Compound; Space group; Theory; Remark; Result
rhombohedral LaNOSr; No. 160; DFT-r2SCAN; -; "vibrational free energy at 50 K 40 meV per atom; vibrational free energy at 100 K 37 meV per atom; vibrational free energy at 200 K 22 meV per atom; vibrational free energy at 298 K -4 meV per atom; vibrational free energy at 600 K -122 meV per atom; vibrational free energy at 1000 K -338 meV per atom"
monoclinic KO₃Ru; No. 11; TPSS; doubtful: it includes the strain energy of another functional's geometry; ΔH_f -1.2 eV/atom
tetragonal CaGa₄Mg₈; No. 139; DFT-r2SCAN; -; "reflectance at 450 nm 76 %; reflectance at 550 nm 74 %; reflectance at 633 nm 76 %; reflectance at 650 nm 76 %"
Ca3Y2Si3O12; Pnma; DFT-HSE06; -; theoretical band gap 6.8 eV
cubic Cl₁₂Cs₃Pb₄; No. 204; r2SCAN+rVV10; -; electronic DOS at the Fermi energy 0.17 per eV per atom
TaB₂(0001) (P6/mmm) grown on SrO(100) (Fm3̄m); -; r2SCAN+rVV10; -; "minimum interfacial distance 2.05 Å; interface dipole potential 4.59 eV"
orthorhombic Hg₂Pb₂SeTe₃; No. 42; SCAN; doubtful: it includes the strain energy of another functional's geometry; ΔH_f -0.1 eV/atom
orthorhombic Ba₅SSe₄; No. 71; r2SCAN+rVV10; without LO-TO splitting; maximum zone-center phonon frequency (no LO-TO splitting) 198 cm^-1